DFT results

At the r²SCAN+U level, Ni3O5Ti (P21/c) shows a total spin moment per formula unit of 0.00 μB.
At the HSEsol level, Ba2O6SrTe (C2/m) shows a net moment of 0.00 μB/formula unit.
At the r²SCAN level, β-O2Te shows a total spin moment of 0.00 μB per formula unit.
At the PBE level, OS3Si2Zr3 (P4/nmm) shows a net moment m per formula unit of 0.00 Bohr magnetons.
At the r²SCAN level, SmAu3Al7 (R-3c) (remark: 4f moments left out) shows a magnetic moment per formula unit of 0.00 μB.
According to optB88-vdW+U, Ba2MnOS5U (I4mm) (remark: another spin order may be lower) has a total spin moment of 5.0 μB/formula unit.
At the r²SCAN level, AlIn5Nb (Pmm2) shows a total magnetic moment per formula unit of 0.00 μB.
According to r²SCAN, NiSiSr (P213) has a total magnetic moment of 0.00 μB per formula unit.
At the r²SCAN+rVV10 level, Cd7HgTe8 (F-43m) shows a total magnetic moment of 0.00 μB per formula unit.
At the HSE06+D3 level, MoS2Se4W2 (R3m) shows a magnetic moment of 0.00 μB/formula unit.
According to r²SCAN, CsH2P (P21) has a net moment per formula unit of 0.00 μB.
According to PBEsol, As4HfMn5 (Cm) (remark: another spin order may be lower) has a net magnetic moment of 11.28 μB per formula unit.
At the r²SCAN level, InMo3N5 (Pmm2) shows a total magnetic moment of 0.00 μB per formula unit.
At the r²SCAN level, LaSc3Se6 (P21/m) shows a magnetic moment per formula unit of 0.00 μB.
According to r²SCAN, SrCuScF6 (P-1) (remark: the magnetic order is undecided) has a net moment per formula unit of 0.25 μB.
At the optB88-vdW level, AgB2F8Ni (P-3m1) (remark: another spin order may be lower) shows a magnetic moment of 1.19 μB per formula unit.
According to PBE+U, BiCa5Cr2O10 (I4/mmm) has a total spin moment of 0.00 μB/formula unit.
At the LDA level, Heusler AlMnNi2 shows a magnetic moment of 3.77 μB/formula unit.
At the sX-LDA level, Ba2O4V (I4/mmm) (remark: other calculations of this phase find no net moment) shows a total magnetic moment of 1.00 μB/formula unit.
According to PBE, Cs5GdS4 (P-42c) has a total magnetic moment per formula unit of 7.0 μB.
According to HSE06, CrN7Ti5Zr (R3m) (remark: another spin order may be lower) has a net magnetic moment of 2.10 μB/formula unit.
At the r²SCAN+U level, AgF6KNi2 (Fm-3m) shows a total magnetic moment of 0.00 μB per formula unit.
At the r²SCAN level, MnRu2 (Pnma) shows a net magnetic moment of 0.00 μB/formula unit.
According to r²SCAN+U, FeO4Os (P312) has a total spin moment of 4.00 μB per formula unit.